DFT-LDA run on Na3As-type sodium phosphide finished: cell volume (Z = 2) = 174.8 Å³
PET-OMat-S (machine-learned potential) run on PbSiGe2 in Amm2, no. 38 finished: cell volume (16 atoms) = 435.9 Å³
DFT (r2SCAN) run on SnTiSrBaO6 in F-43m, no. 216 finished: cell volume = 523.6 Å³, number of formula units Z = 4, volume per atom = 13.09 Å³
PET-OMat-S (machine-learned potential) run on TiCoCuAl in Pmmm finished: cell volume (4 atoms) = 52.56 Å³, volume per atom = 13.14 Å³
DFT (r2SCAN) run on Ag3Au2Ca2 in C2/m, no. 12 finished: cell volume = 304.7 Å³, number of atoms in the cell = 14
DFT (r2SCAN) run on InSiP in R3m, no. 160 finished: cell volume (hexagonal axes) = 426.5 Å³, number of atoms in the cell = 18
hybrid DFT (HSE06) run on MgSiN2 (magnesium silicon nitride) in R-3m, no. 166 finished: cell volume (hexagonal axes) = 99.84 Å³, number of formula units Z = 3, volume per atom = 8.320 Å³
hybrid DFT (HSE06) run on CdZnO2 in I-42d finished: cell volume = 222.9 Å³, number of formula units Z = 4
PET-OMat-S (machine-learned potential) run on CrInCs2I6 in Fm-3m, no. 225 (remark: not the ground state) finished: cell volume (40 atoms) = 1794 Å³
PET-MAD-S 1.6 (machine-learned potential) run on Ga3Al2N5 in I-4m2 finished: cell volume (20 atoms) = 220.0 Å³, volume per atom = 11.00 Å³
rVV10 run on Zr3S2Se3Te in P3m1, no. 156 finished: cell volume = 232.7 Å³, number of formula units Z = 1
DFT (PBEsol) run on Zn2Hg2CdTe5 in R3m, no. 160 finished: cell volume (hexagonal axes, 60 atoms) = 1910 Å³, volume per atom = 31.84 Å³